r2SCAN gives Zr5Pt (Cmmm) an absorptive part of the interband relative permittivity at 3 eV of 16 and an absorptive part of the interband relative permittivity at 5 eV of 10.
r2SCAN predicts that tetragonal Sr2Cu3AuSb4 (P-4m2, No. 115) has an absorptive part of the interband relative permittivity at 3 eV of 14 and an absorptive part of the interband relative permittivity at 5 eV of 6.9.
r2SCAN gives monoclinic Pt2PdIn (P21/m, No. 11) an absorptive part of the interband relative permittivity at 0.5 eV of 79, an absorptive part of the interband relative permittivity at 0.75 eV of 55, an absorptive part of the interband relative permittivity at 1 eV of 42, an absorptive part of the interband relative permittivity at 1.25 eV of 32, an absorptive part of the interband relative permittivity at 1.5 eV of 26 and an absorptive part of the interband relative permittivity at 2 eV of 17.
r2SCAN predicts that Nb2AuN (Cmcm) has an absorptive part of the interband relative permittivity at 0.5 eV of 72, an absorptive part of the interband relative permittivity at 0.75 eV of 53, an absorptive part of the interband relative permittivity at 1 eV of 32, an absorptive part of the interband relative permittivity at 1.25 eV of 31, an absorptive part of the interband relative permittivity at 1.5 eV of 34 and an absorptive part of the interband relative permittivity at 2 eV of 28.
r2SCAN gives orthorhombic WMnCo (Imma, No. 74) an absorptive part of the interband relative permittivity at 0.5 eV of 62, an absorptive part of the interband relative permittivity at 0.75 eV of 58, an absorptive part of the interband relative permittivity at 1 eV of 52, an absorptive part of the interband relative permittivity at 1.25 eV of 48, an absorptive part of the interband relative permittivity at 1.5 eV of 43 and an absorptive part of the interband relative permittivity at 2 eV of 30.
r2SCAN predicts that orthorhombic Zr3NiIr2ZnIn2 (Amm2, No. 38) has an absorptive part of the interband relative permittivity at 0.5 eV of 87, an absorptive part of the interband relative permittivity at 0.75 eV of 41, an absorptive part of the interband relative permittivity at 1 eV of 24, an absorptive part of the interband relative permittivity at 1.25 eV of 26, an absorptive part of the interband relative permittivity at 1.5 eV of 26 and an absorptive part of the interband relative permittivity at 2 eV of 24.
r2SCAN gives Mg2PdAu (P4/mmm) an absorptive part of the interband relative permittivity at 0.5 eV of 76, an absorptive part of the interband relative permittivity at 0.75 eV of 31, an absorptive part of the interband relative permittivity at 1 eV of 23, an absorptive part of the interband relative permittivity at 1.25 eV of 12, an absorptive part of the interband relative permittivity at 1.5 eV of 8.6 and an absorptive part of the interband relative permittivity at 2 eV of 7.7.
r2SCAN gives hexagonal Ca2Au6Zn9 (P6/mmm, No. 191) an absorptive part of the interband relative permittivity at 3 eV of 4.9 and an absorptive part of the interband relative permittivity at 5 eV of 5.4.
r2SCAN predicts that orthorhombic Sc3InO (Cmcm, No. 63) has an absorptive part of the interband relative permittivity at 3 eV of 9.1 and an absorptive part of the interband relative permittivity at 5 eV of 6.9.
r2SCAN predicts that hexagonal Sc2MnAl3 (P63/mmc, No. 194) has an absorptive part of the interband relative permittivity at 3 eV of 12 and an absorptive part of the interband relative permittivity at 5 eV of 11.
r2SCAN gives Mg6Au5In (Immm) an absorptive part of the interband relative permittivity at 3 eV of 2.5 and an absorptive part of the interband relative permittivity at 5 eV of 3.4.
r2SCAN predicts that tetragonal LaNiRhSnAs (P4/nmm, No. 129) has an absorptive part of the interband relative permittivity at 3 eV of 8.4 and an absorptive part of the interband relative permittivity at 5 eV of 8.5.